Calculated properties

ordered CdSi<sub>0.5</sub>Ge<sub>0.5</sub>P<sub>1.5</sub>Sb<sub>0.5</sub> (P1) by r²SCAN → harmonic average of the effective mass of holes over crystal directions 0.186 m_e
cubic Pt<sub>3</sub>Al, -1.6% biaxial strain parallel to (110) by HISS+SOC → lowest Γ-point phonon frequency excluding acoustic modes (imaginary reported as negative) 111.1 1/cm
CaPt<sub>2</sub>Zn<sub>4</sub> (P4<sub>2</sub>/mnm) by r²SCAN → bare intraband plasma frequency ħω_p 5.98 eV, smallest principal Drude plasma energy ħω_p 5.42 eV, lowest plasmon energy ħω_pl 6.89 eV, quasi-static Q<sub>LSPR</sub> (−ε<sub>1</sub>/ε<sub>2</sub>) at 633 nm 0.46, solar absorptance at zero transmittance 35 %, light transmittance τ<sub>v</sub> of a 10 nm layer 30 %
amorphous Al<sub>0.75</sub>Te<sub>0.25</sub>O<sub>1.625</sub> by r2SCAN with HSE06's shift (remark: a learned potential made the glass) → theoretical E<sub>Tauc</sub> 4.185 eV, RI at 633 nm 1.837
Sr<sub>3</sub>YScO<sub>6</sub> (R-3c) by an estimate of Ce³⁺'s light (r2SCAN+U ΔSCF and a learned potential's force constants) → Ce(III) luminescence Stokes shift (est.) 0.23 eV, estimated PL linewidth of each Ce(III) doublet component at room temperature 205 meV
CH<sub>5</sub>BN<sub>2</sub>S (Pnma) by r2SCAN+rVV10 shifted to the HSE06 gap → static refractive index n(0) 1.80, electronic contribution to the dielectric constant 3.26, real part of the complex refractive index at 589 nm 1.85, long-wavelength birefringence 0.310, birefringence at a wavelength of 589 nm 0.348, Abbe number V<sub>d</sub> 26
TiNi<sub>2</sub>Te<sub>3</sub> (P2<sub>1</sub>/m), neutral Ti-on-Te antisite defect (next to 2 Ni and 2 Ti), 24-atom simulation cell by HSE → N(E) within ~0.4 eV of E<sub>F</sub> 0.478 states/eV per atom
Rh<sub>2</sub>Pt<sub>6</sub>Cu (C2/m) by r²SCAN → ρλ product along the least favorable axis 10.8 ×10⁻¹⁶ Ω m², transport spin polarisation 12 %
MgSiO<sub>3</sub> orthopyroxene, at T = 600 K by r²SCAN → median phonon mean free path for heat conduction 11 nm, median heat-carrier speed 4.2 km s⁻¹, median relaxation time τ of the heat carriers 2.5 ps
film of Cmcm NiB(010) on P4<sub>2</sub>/mnm MgF<sub>2</sub>(100) by r2SCAN+rVV10 with HSE06 band edges (remark: this method failed a lab check: a barrier's change between two metals on one substrate) → electron injection barrier 2.92 eV, hole injection barrier 6.71 eV
Y<sub>3</sub>PdZn<sub>3</sub>Si<sub>2</sub> (P-62m) by r²SCAN → phonon energy ħω below which 50% of the resistivity ρ(77 K) arises 13 meV
CsHg<sub>2</sub>Br<sub>5</sub> (P2<sub>1</sub>/m) by r2SCAN+rVV10 (remark: without LO-TO splitting) → highest-frequency Γ mode without LO–TO splitting 247 1/cm
CaC<sub>2</sub>O<sub>4</sub> (Pmna), (301) facet, CaCO<sub>2</sub>-terminated, with CO<sub>2</sub> beneath by r²SCAN → surface energy σ 0.71 J/m^2
amorphous La73Hf27 oxynitride with 6% N by r2SCAN+rVV10 (remark: a learned potential made the glass; this method failed its lab check; its conductivities tend to be low) → κ<sub>AF</sub>(600 K) 0.824 W/(m·K)
HfTi<sub>7</sub>MnB<sub>18</sub> (C2) by r2SCAN+DMFT at 600 K with a fixed double counting → magnetic-ion character at the poorer band edge in DMFT, set to 0 if gapless or if a wide band determines the gap 0.00 %
CuIn<sub>4</sub>SbS<sub>8</sub> (R3m), conduction-band electrons by HSE06+SOC → Seebeck coefficient α for a doping density of 1e+18/cm³ at 900 K -133 μV K⁻¹, Seebeck coefficient α for a doping density of 1e+19/cm³ at 900 K -162 μV K⁻¹, Seebeck coefficient α for a doping density of 1e+20/cm³ at 900 K -84 μV K⁻¹
ordered SnSe<sub>0.5</sub>S<sub>0.5</sub> (Pmn2<sub>1</sub>), holes in the valence band by r2SCAN+SOC (remark: The undoped crystal's own electrons and holes change the coefficient by 10 μV/K or more up to 10¹⁸ per cm³ at 900 K, and the second set's often at heavier doping and lower temperature too. Those values hang on the gap, and on giving electrons and holes the same relaxation time. r2SCAN usually makes a gap too narrow. HSE06 gives these bands a gap of 1.01 eV) → Seebeck coefficient α for a doping density of 1e+18/cm³ at room temperature 499 μV K⁻¹, Seebeck coefficient α for a doping density of 1e+19/cm³ at room temperature 301 μV K⁻¹, Seebeck coefficient α for a doping density of 1e+20/cm³ at room temperature 112 μV K⁻¹, Seebeck coefficient α for a doping density of 1e+21/cm³ at room temperature 26 μV K⁻¹
CaPd<sub>2</sub>F<sub>6</sub> (C2/c), conduction-band electrons by HSE06+SOC → Seebeck coefficient α for a doping density of 1e+18/cm³ at 900 K -797 μV K⁻¹, Seebeck coefficient α for a doping density of 1e+19/cm³ at 900 K -598 μV K⁻¹, Seebeck coefficient α for a doping density of 1e+20/cm³ at 900 K -400 μV K⁻¹, Seebeck coefficient α for a doping density of 1e+21/cm³ at 900 K -203 μV K⁻¹
GaVS<sub>2</sub> (P-6m2) by r²SCAN → intensity reflection coefficient at 450 nm 59 %, intensity reflection coefficient at 550 nm 51 %, intensity reflection coefficient at 633 nm 50 %, intensity reflection coefficient at 650 nm 51 %
LiVSiO<sub>4</sub> (Cmcm) by r²SCAN → average volume per atom 9.7 Å³ per atom
K<sub>2</sub>W(O<sub>2</sub>)<sub>4</sub> (R-3c) by r2SCAN shifted to the HSE06 gap → direct-transition absorption onset at α = 1 × 10⁴ cm⁻¹ 4.38 eV, theoretical onset–gap separation (E<sub>onset</sub> − E<sub>gap</sub>) 0.09 eV, direct-transition absorption onset at α = 10 × 10⁴ cm⁻¹ 4.54 eV, direct-transition absorption coefficient α(589 nm) 0.00 per μm, ideal solar cell efficiency for a 0.5 μm thick absorber with direct absorption only 0.0 %
ScMnFeB<sub>2</sub> (I-4m2) by r²SCAN → incompressibility 188 GPa
Sr3PbO4 (Amm2) by SevenNet-0 (machine-learned potential) → formation enthalpy -2.33 eV atom⁻¹
hanawaltite (Hg<sub>7</sub>O<sub>3</sub>Cl<sub>2</sub>) by r²SCAN → DOS effective mass m<sub>d</sub>* of the conduction band 0.52 m_e, effective density of states at the conduction band edge at room temperature 9.3e+18 cm^-3, energy separation to the next conduction band 0.29 eV, m<sub>h</sub>* 1.3 m_e, valence band DOS mass 1.8 m_e, N<sub>V</sub> (300 K) 6e+19 cm^-3